First-principles data

| formula | symmetry | theory | result |
|---|---|---|---|
| triclinic Rh₂Ni₂Co₅ | No. 2 | DFT-r2SCAN | electric field gradient (EFG) Vzz at nickel nuclei -0.86 ×10²¹ V/m²; ηQ(Ni) 0.36; magnitude of CQ(Ni) 3.35 MHz; maximum nickel nuclear quadrupole resonance (NQR) frequency 1.71 MHz; electric field gradient (EFG) Vzz at rhodium nuclei 0.72 ×10²¹ V/m²; ηQ(Rh) 0.15 |
| trigonal Co₂SeS₃ | No. 164 | r2SCAN+rVV10 | electric field gradient (EFG) Vzz at selenium nuclei 2.46 ×10²¹ V/m²; ηQ(Se) 0.47; electric field gradient (EFG) Vzz at sulfur nuclei -1.54 ×10²¹ V/m²; ηQ(S) 0.06; magnitude of CQ(S) 2.58 MHz; maximum sulfur nuclear quadrupole resonance (NQR) frequency 1.29 MHz |
| monoclinic UNaO₂F₂ | No. 14 | r2SCAN+U | electric field gradient (EFG) Vzz at sodium nuclei -0.41 ×10²¹ V/m²; ηQ(Na) 0.18; magnitude of CQ(Na) 1.03 MHz; maximum sodium nuclear quadrupole resonance (NQR) frequency 0.519 MHz |
| monoclinic Zn₁₁FeLa | No. 12 | DFT-r2SCAN | electric field gradient (EFG) Vzz at lanthanum nuclei 7.51 ×10²¹ V/m²; ηQ(La) 0.72; magnitude of CQ(La) 37.4 MHz; maximum lanthanum nuclear quadrupole resonance (NQR) frequency 7.58 MHz; electric field gradient (EFG) Vzz at iron nuclei -3.48 ×10²¹ V/m²; ηQ(Fe) 0.39 |